Compound; Symmetry; System; Method; Remark; Result
MnFe; P-3m1; (10-10) surface, 4.2 Å film; PBEsol+SOC; doubtful; "density of states within about 0.2 eV of the Fermi level 1.262 states/eV per atom; largest spin moment on one atom 2.060 μB; largest orbital moment on one atom, in size 0.056 μB"
ordered Ta0.3Nb0.7; C2/m, no. 12; +1% biaxial strain in the (010) plane; TASK; -; density of states within about 0.2 eV of the Fermi level 1.289 states/eV per atom
ZrNb2MoN4; P3m1, no. 156; -; optPBE-vdW; -; density of states within about 0.2 eV of the Fermi level 0.416 states/eV per atom
Ti3Cu; P4/mmm, no. 123; -; PBEsol; -; "density of states within about 0.2 eV of the Fermi level 0.892 states/eV per atom; mean Fermi velocity 2.167 10⁵ m/s"
Ni3AgSn2Sb; Cm; +3% biaxial strain in the (100) plane; HSE06; -; "density of states within about 0.2 eV of the Fermi level 0.308 states/eV per atom; energy relative to the unstrained cell 14.91 meV/atom; mean in-plane stress, positive in tension 4.318 GPa"
MoMnCu6; P-6m2; -; N12; not the ground state; "density of states within about 0.2 eV of the Fermi level 0.736 states/eV per atom; spin polarisation near the Fermi level -18.12 %; largest spin moment on one atom 3.574 μB"
CaScTeSe; R3m; -; r²SCAN-L; -; "density of states within about 0.2 eV of the Fermi level 0.576 states/eV per atom; mean Fermi velocity 3.808 10⁵ m/s"
YAu2Zn3; P6/mmm, no. 191; on the lattice of YNi2Zn3; WC; -; density of states within about 0.2 eV of the Fermi level 0.423 states/eV per atom
ZrTaNb6; Amm2, no. 38; +2.4% shear strain between [001] and [010]; TASK; -; density of states within about 0.2 eV of the Fermi level 1.330 states/eV per atom
ZnRh2; Fd-3m, no. 227; on the lattice of MgRh2; OFR2; doubtful; density of states within about 0.2 eV of the Fermi level 1.170 states/eV per atom
HfBe2; P6/mmm, no. 191; -; r²SCAN+SOC; -; "density of states within about 0.2 eV of the Fermi level 0.489 states/eV per atom; mean Fermi velocity 5.477 10⁵ m/s"
Ti5Cu; Cmmm; -; AM05; -; density of states within about 0.2 eV of the Fermi level 1.534 states/eV per atom